Simulation summary

GaNiSr (P4/nmm, no. 129)
functional: r²SCAN
mean Bader effective charge QB of Sr: 1.25 e
mean Bader effective charge QB of Ni: -0.57 e
mean Bader effective charge QB of Ga: -0.68 e

U₂Cs₅S₄AtCl₈ (Immm, no. 71)
functional: r2SCAN+rVV10
mean Bader effective charge QB of Cs: 0.85 e
mean Bader effective charge QB of U: 2.24 e
mean Bader effective charge QB of S: -0.54 e
mean Bader effective charge QB of At: -0.75 e
mean Bader effective charge QB of Cl: -0.73 e

C18H12FNO3 (P-1)
functional: r2SCAN+rVV10
mean Bader effective charge QB of C: 0.24 e
mean Bader effective charge QB of H: 0.08 e
mean Bader effective charge QB of O: -1.15 e
mean Bader effective charge QB of N: -1.19 e
mean Bader effective charge QB of F: -0.70 e

C₁₁H₉CuN₂O₆P (P1̄, no. 2)
functional: r2SCAN+rVV10
mean Bader effective charge QB of N: -1.31 e
mean Bader effective charge QB of H: 0.24 e
mean Bader effective charge QB of Cu: 1.22 e
mean Bader effective charge QB of C: 0.35 e
mean Bader effective charge QB of P: 3.88 e
mean Bader effective charge QB of O: -1.41 e

Tl₂MgCa (Fm3̄m, no. 225)
functional: r²SCAN
mean Bader effective charge QB of Ca: 1.33 e
mean Bader effective charge QB of Mg: 1.34 e
mean Bader effective charge QB of Tl: -1.34 e

Ba5Mg4Ag4 (I4/m)
functional: r²SCAN
mean Bader effective charge QB of Ba: 0.93 e
mean Bader effective charge QB of Mg: 0.83 e
mean Bader effective charge QB of Ag: -2.00 e

In₃Sc₂Ca (P4/mmm, no. 123)
functional: r²SCAN
mean Bader effective charge QB of Ca: 1.28 e
mean Bader effective charge QB of Sc: 1.35 e
mean Bader effective charge QB of In: -1.33 e

NdSm2Tb5 (Pbam)
functional: r²SCAN
mean Bader effective charge QB of Nd: 0.02 e
mean Bader effective charge QB of Sm: 0.05 e
mean Bader effective charge QB of Tb: -0.02 e

NpAlBa₂S₆ (Fm3̄m, no. 225)
functional: r²SCAN
mean Bader effective charge QB of Ba: 1.57 e
mean Bader effective charge QB of Al: 2.38 e
mean Bader effective charge QB of Np: 1.98 e
mean Bader effective charge QB of S: -1.25 e

SnMnBaS₄ (Fdd2, no. 43)
functional: r2SCAN+rVV10
mean Bader effective charge QB of Ba: 1.54 e
mean Bader effective charge QB of Mn: 1.22 e
mean Bader effective charge QB of Sn: 1.58 e
mean Bader effective charge QB of S: -1.09 e

InLaS₃ (P2₁/m, no. 11)
functional: r²SCAN
mean Bader effective charge QB of La: 1.93 e
mean Bader effective charge QB of In: 1.44 e
mean Bader effective charge QB of S: -1.13 e

Tl₂NaKBr₈ (I4̄, no. 82)
functional: r2SCAN+rVV10
mean Bader effective charge QB of K: 0.85 e
mean Bader effective charge QB of Na: 0.90 e
mean Bader effective charge QB of Tl: 1.12 e
mean Bader effective charge QB of Br: -0.50 e